Task: estimate the AM05 result for ordered Ge0.75Sn0.25 (P-4m2, tetragonal).
Answer: ΔEf 0.04 eV/atom

Q: What does r2SCAN give for Fe2IrZn (P4/mmm, tetragonal)?
A: The ΔEf is -0.05 eV/atom.

Q: What does r2SCAN+rVV10 give for SrLaSb (I4/mmm, tetragonal)?
A: The ΔEf is -0.97 eV/atom.

Task: estimate the r2SCAN result for barium orthoplumbate (P4_2/ncm, tetragonal).
Answer: ΔEf -2.22 eV/atom

Task: estimate the r2SCAN result for KCo4InAs4 (P4/mmm, tetragonal).
Answer: ΔEf -0.20 eV/atom

Q: What does r2SCAN give for YbNiC2 (Amm2, orthorhombic)?
A: The ΔEf is -0.36 eV/atom.

Task: estimate the r2SCAN+U result for MnV2O7 (C2/m).
Answer: ΔEf -2.09 eV/atom

Task: estimate the r2SCAN+rVV10 result for ReAlSi (C2, monoclinic).
Answer: ΔEf -0.48 eV/atom

Q: What does r2SCAN+rVV10 give for KCrSe3 (Cmcm, orthorhombic)?
A: The ΔEf is -0.87 eV/atom.

Q: What does r2SCAN give for Fe7RhN (P4/mmm, tetragonal)?
A: The ΔEf is -0.07 eV/atom.

Task: estimate the r2SCAN result for SrPt2Cd2 (I4/mmm, tetragonal).
Answer: ΔEf -0.65 eV/atom

As measured, Cs2UO4 (I4/mmm) has a formation enthalpy of -461 kcal/mol (298 K).
Q: What does HSE06 give for cesium monouranate (I4/mmm, tetragonal)?
A: The ΔEf is -2.75 eV/atom.

Q: What does r2SCAN give for Cs2Zn3N2S (Cc, monoclinic)?
A: The ΔEf is -0.43 eV/atom.

Task: estimate the PBEsol result for ordered RuGe0.25Si0.75 (R3, rhombohedral).
Answer: ΔEf -0.60 eV/atom

Task: estimate the r2SCAN+rVV10 result for SrMnBeAs2 (P4/nmm, tetragonal).
Answer: ΔEf -0.82 eV/atom

Q: What does PBEsol give for RaAu (Pm-3m, cubic)?
A: The ΔEf is -0.54 eV/atom.

Task: estimate the r2SCAN+rVV10 result for Pb2SnF6 (P-1, triclinic).
Answer: ΔEf -2.50 eV/atom

Q: What does HSE06 give for Ca2CdAs2 (Cmc2_1, orthorhombic)?
A: The ΔEf is -1.04 eV/atom.

Q: What does r2SCAN give for LaFe6Co6B6 (R-3m)?
A: The ΔEf is -0.23 eV/atom.

Task: estimate the r2SCAN+rVV10 result for Ba2ZnAsN (P4/mmm, tetragonal).
Answer: ΔEf -0.77 eV/atom

Task: estimate the r2SCAN result for LiMgPdIn (F-43m).
Answer: ΔEf -0.41 eV/atom

Q: What does LAK give for Ti3Hf2C2N3 (Imm2) (remark: doubtful: it includes the strain energy of another functional's geometry)?
A: The ΔEf is -1.50 eV/atom.

Q: What does PBEsol give for AuCu3-type LaPd3?
A: The ΔEf is -0.79 eV/atom.

Task: estimate the r2SCAN result for TiMnGe (P-62m, hexagonal).
Answer: ΔEf -0.58 eV/atom

Task: estimate the r2SCAN result for HfIrSn4 (P4/nbm, tetragonal).
Answer: ΔEf -0.17 eV/atom

Task: estimate the PBEsol result for TaNbC (P3m1, trigonal) (1:1 superlattice).
Answer: ΔEf -0.61 eV/atom

Task: estimate the PET-OMat-S (machine-learned potential) result for ordered Al0.5In0.5N (R-3m, rhombohedral).
Answer: ΔEf -0.37 eV/atom

Q: What does r2SCAN give for B4O3N2 (Imm2, orthorhombic)?
A: The ΔEf is -1.92 eV/atom.

Task: estimate the r2SCAN result for Na2Hg2SnSb (P-6m2).
Answer: ΔEf -0.22 eV/atom

Task: estimate the PBE result for Sc2NiGe (Pnma, orthorhombic).
Answer: ΔEf -0.67 eV/atom

Task: estimate the r2SCAN result for Gd3CoGa5 (P-62m, hexagonal).
Answer: ΔEf -0.62 eV/atom

Task: estimate the WC result for GaScO3 (R-3c).
Answer: ΔEf -2.72 eV/atom